DFT results

TiNb6Rh2 (space group C2/m) was studied in DFT (r2SCAN), where its elastic constant (C11) equals 298 GPa, its elastic constant (C12) equals 146 GPa, its elastic constant (C13) equals 131 GPa, its elastic constant (C22) equals 283 GPa, its elastic constant (C23) equals 151 GPa and its elastic constant (C33) equals 310 GPa.

Within DFT (r2SCAN), Pt4SbSrZn (space group No. 148) is found to have an elastic constant (C11) of 215 GPa, an elastic constant (C12) of 128 GPa, an elastic constant (C13) of 84.7 GPa, an elastic constant (C33) of 299 GPa, an elastic constant (C44) of 31.8 GPa and an elastic constant (C14) of 5.8 GPa.

In3Sc3Zr2 (space group No. 71) was studied in DFT (r2SCAN), where its elastic constant (C44) equals 46.3 GPa, its elastic constant (C55) equals 61.5 GPa and its elastic constant (C66) equals 59.1 GPa.

Within DFT (r2SCAN), Ca3Ni4Ge2 (space group C2/m) is found to have an elastic constant (C46) of 15.0 GPa.

Within DFT (r2SCAN), K5O10V3 (space group No. 92) is found to have an elastic constant (C11) of 59.8 GPa, an elastic constant (C12) of 22.6 GPa, an elastic constant (C13) of 20.2 GPa, an elastic constant (C33) of 51.2 GPa, an elastic constant (C44) of 15.0 GPa and an elastic constant (C66) of 16.7 GPa.

Within r²SCAN+rVV10 and r²SCAN, Na2S6Sn2Zn (space group No. 43) is found to have an elastic constant (C44) of 8.1 GPa, an elastic constant (C55) of 14.7 GPa and an elastic constant (C66) of 14.4 GPa.

Within DFT (r2SCAN), SrCdBiH (space group P4/nmm) is found to have an elastic constant (C11) of 86.5 GPa, an elastic constant (C12) of 15.6 GPa, an elastic constant (C13) of 23.6 GPa, an elastic constant (C33) of 42.3 GPa, an elastic constant (C44) of 20.7 GPa and an elastic constant (C66) of 15.3 GPa.

Ba2Ir7O18 (space group No. 2) was studied in DFT (r2SCAN), where its elastic constant (C11) equals 264 GPa, its elastic constant (C12) equals 107 GPa, its elastic constant (C13) equals 94.6 GPa, its elastic constant (C22) equals 272 GPa, its elastic constant (C23) equals 108 GPa and its elastic constant (C33) equals 204 GPa.

Within DFT (r2SCAN), SV (space group No. 63) is found to have an elastic constant (C44) of 102 GPa, an elastic constant (C55) of 104 GPa and an elastic constant (C66) of 49.9 GPa.

AgLiO4S (space group No. 82) was studied in DFT (r2SCAN), where its elastic constant (C11) equals 66.1 GPa, its elastic constant (C12) equals 37.8 GPa, its elastic constant (C13) equals 44.6 GPa, its elastic constant (C33) equals 58.3 GPa, its elastic constant (C44) equals 11.8 GPa and its elastic constant (C66) equals 13.3 GPa.

Within DFT (r2SCAN), Ba5LaPt4 (space group No. 12) is found to have an elastic constant (C11) of 52.7 GPa, an elastic constant (C12) of 15.3 GPa, an elastic constant (C13) of 12.6 GPa, an elastic constant (C22) of 50.3 GPa, an elastic constant (C23) of 20.5 GPa and an elastic constant (C33) of 35.1 GPa.

Within r²SCAN+rVV10, C2H6K3O8P (space group P-1) is found to have an elastic constant (C11) of 47.7 GPa, an elastic constant (C12) of 17.0 GPa, an elastic constant (C13) of 24.8 GPa, an elastic constant (C22) of 54.8 GPa, an elastic constant (C23) of 19.1 GPa and an elastic constant (C33) of 64.1 GPa.

Within DFT (r2SCAN), wurtzite-kesterite Ag2S4SiZn is found to have an elastic constant (C11) of 116 GPa, an elastic constant (C12) of 49.3 GPa, an elastic constant (C13) of 50.5 GPa, an elastic constant (C22) of 89.3 GPa, an elastic constant (C23) of 54.2 GPa and an elastic constant (C33) of 92.5 GPa.

Within DFT (r2SCAN), O2RbTl (space group No. 166) is found to have an elastic constant (C11) of 127 GPa, an elastic constant (C12) of 84.7 GPa, an elastic constant (C13) of 47.1 GPa, an elastic constant (C33) of 140 GPa, an elastic constant (C44) of 29.7 GPa and an elastic constant (C14) of -5.0 GPa.

In3Ir2Y2Zr (space group No. 38) was studied in DFT (r2SCAN), where its elastic constant (C44) equals 38.5 GPa, its elastic constant (C55) equals 55.0 GPa and its elastic constant (C66) equals 62.5 GPa.

Within DFT (r2SCAN), HfMnB4 (space group P6/mmm) is found to have an elastic constant (C11) of 594 GPa, an elastic constant (C12) of 76.4 GPa, an elastic constant (C13) of 104 GPa, an elastic constant (C33) of 348 GPa and an elastic constant (C44) of 184 GPa.

Within r²SCAN+rVV10, Se (space group No. 9) is found to have an elastic constant (C11) of 11.5 GPa, an elastic constant (C12) of 7.6 GPa, an elastic constant (C13) of 7.4 GPa, an elastic constant (C22) of 9.7 GPa, an elastic constant (C23) of 1.6 GPa and an elastic constant (C33) of 23.1 GPa.

Within r²SCAN+rVV10, GaCr3Te6 (space group P3m1) is found to have an elastic constant (C11) of 75.5 GPa, an elastic constant (C12) of 34.2 GPa, an elastic constant (C13) of 30.3 GPa, an elastic constant (C33) of 74.6 GPa, an elastic constant (C44) of 17.4 GPa and an elastic constant (C14) of -3.5 GPa.

Within DFT (r2SCAN), Au2CaGa2Zn (space group No. 164) is found to have an elastic constant (C11) of 158 GPa, an elastic constant (C12) of 98.1 GPa, an elastic constant (C13) of 39.6 GPa, an elastic constant (C33) of 89.1 GPa, an elastic constant (C44) of 15.1 GPa and an elastic constant (C14) of 6.0 GPa.

Within r²SCAN+rVV10, GaPSe4 (space group No. 82) is found to have an elastic constant (C11) of 45.7 GPa, an elastic constant (C12) of 3.6 GPa, an elastic constant (C13) of 26.0 GPa, an elastic constant (C33) of 44.6 GPa, an elastic constant (C44) of 29.3 GPa and an elastic constant (C66) of 15.1 GPa.

Ni5Te4 (space group No. 87) was studied in DFT (r2SCAN), where its elastic constant (C16) equals -2.4 GPa.

GaSe5Y6 (space group No. 12) was studied in DFT (r2SCAN), where its elastic constant (C11) equals 134 GPa, its elastic constant (C12) equals 39.2 GPa, its elastic constant (C13) equals 54.0 GPa, its elastic constant (C22) equals 133 GPa, its elastic constant (C23) equals 54.3 GPa and its elastic constant (C33) equals 117 GPa.

C4FeTb2 (space group No. 72) was studied in DFT (r2SCAN), where its elastic constant (C11) equals 313 GPa, its elastic constant (C12) equals 140 GPa, its elastic constant (C13) equals 50.8 GPa, its elastic constant (C22) equals 205 GPa, its elastic constant (C23) equals 67.1 GPa and its elastic constant (C33) equals 356 GPa.

C4H14F5N2Sc (space group No. 72) was studied in r²SCAN+rVV10, where its elastic constant (C11) equals 32.4 GPa, its elastic constant (C12) equals 25.4 GPa, its elastic constant (C13) equals 22.1 GPa, its elastic constant (C22) equals 47.9 GPa, its elastic constant (C23) equals 35.9 GPa and its elastic constant (C33) equals 101 GPa.

BNi3O5 (space group No. 10) was studied in r²SCAN+U, where its elastic constant (C44) equals 42.7 GPa, its elastic constant (C55) equals 91.5 GPa, its elastic constant (C66) equals 60.2 GPa, its elastic constant (C15) equals -0.4 GPa, its elastic constant (C25) equals 4.2 GPa and its elastic constant (C35) equals 0.9 GPa.

Within r²SCAN+rVV10, C4H6N2O4 (space group No. 2) is found to have an elastic constant (C45) of -1.7 GPa, an elastic constant (C46) of -6.6 GPa and an elastic constant (C56) of -1.6 GPa.

Within DFT (r2SCAN), Ga2IrLa (space group No. 11) is found to have an elastic constant (C44) of 38.9 GPa, an elastic constant (C55) of 15.2 GPa, an elastic constant (C66) of 68.5 GPa, an elastic constant (C15) of -2.2 GPa, an elastic constant (C25) of 9.1 GPa and an elastic constant (C35) of -0.7 GPa.

La8Rh5Au (space group I-4) was studied in DFT (r2SCAN), where its elastic constant (C11) equals 91.9 GPa, its elastic constant (C12) equals 41.1 GPa, its elastic constant (C13) equals 43.6 GPa, its elastic constant (C33) equals 92.8 GPa, its elastic constant (C44) equals 12.0 GPa and its elastic constant (C66) equals 10.1 GPa.

P2Se6SmTl (space group No. 4) was studied in r²SCAN+rVV10 and r²SCAN, where its elastic constant (C11) equals 54.8 GPa, its elastic constant (C12) equals 21.7 GPa, its elastic constant (C13) equals 19.6 GPa, its elastic constant (C22) equals 45.8 GPa, its elastic constant (C23) equals 22.9 GPa and its elastic constant (C33) equals 37.7 GPa.

Within r²SCAN+rVV10, BiCa2F (space group No. 14) is found to have an elastic constant (C44) of 25.6 GPa, an elastic constant (C55) of 18.1 GPa, an elastic constant (C66) of 27.6 GPa, an elastic constant (C15) of 9.6 GPa, an elastic constant (C25) of 2.2 GPa and an elastic constant (C35) of -3.6 GPa.

Within r²SCAN+rVV10, NpRb2Se3 (space group No. 12) is found to have an elastic constant (C11) of 60.9 GPa, an elastic constant (C12) of 20.9 GPa, an elastic constant (C13) of 19.3 GPa, an elastic constant (C22) of 60.1 GPa, an elastic constant (C23) of 18.8 GPa and an elastic constant (C33) of 50.5 GPa.

Within DFT (r2SCAN), Ga2SbP (space group I-42d) is found to have an elastic constant (C11) of 112 GPa, an elastic constant (C12) of 46.0 GPa, an elastic constant (C13) of 47.3 GPa, an elastic constant (C33) of 109 GPa, an elastic constant (C44) of 57.0 GPa and an elastic constant (C66) of 55.6 GPa.